With r2SCAN meta-GGA, we obtain for SrCrRhO4 [Pnma] a unit-cell volume of 313.9 Å³ and a number of formula units Z of 4.
Calculations on KTaB2O6 [Pmn21] with HSE06 hybrid DFT yield a cell volume V (Z = 2) of 274.2 Å³.
Calculations on Eu2HIF2 [P3m1] with r2SCAN meta-GGA yield a unit cell volume of 116.3 Å³, a number of formula units Z of 1 and a volume per atom of 19.38 Å³.
Calculations on Mo4N2H [P-3m1] with r2SCAN meta-GGA yield a cell volume V of 73.22 Å³ and a number of atoms in the cell of 7.